First-principles data

Sc4Zr2Cu8Be12Zn3 (space group I4/mmm), ion: Be, by: vacancy, directions: 1 by r2SCAN (on a learned potential's structures, which DFT didn't relax again where its forces were small, with any size correction from that potential's own relaxations) => diffusion barrier of beryllium vacancies along the easiest route 1.02 eV